Calculated properties

Formula; Symmetry; Method; Result
NiZrHfSi3; Amm2, #38; DFT (PBEsol); lowest q = 0 optical phonon frequency ν_opt (minus sign if imaginary) 105.7 1/cm
InB3O6; Ibam, #72; r2SCAN meta-GGA; r2SCAN band gap without spin-orbit coupling 3.07 eV
ZrHfBr8; P2, #3; r2SCAN+D3(BJ)-ATM; computed band gap E_g 3.17 eV
CuIrRhTa; F-43m, #216; r2SCAN meta-GGA; "per-atom electron population of the occupied Cu(3d) states 9.7; centre of gravity of the occupied Cu 3d states with respect to the Fermi energy -2.78 eV"